{"formula": "Ta4Li2O11", "sg": "R-3c, No. 167", "xc": "r2SCAN+rVV10", "elastic shear modulus [GPa]": 59, "modulus of elasticity in tension [GPa]": 158}
{"formula": "glassy Ta12.6Ga12.3Ti8.3O66.7", "xc": "r2SCAN+rVV10", "remark": "a learned potential made the glass", "material density [g/cc]": 5.96}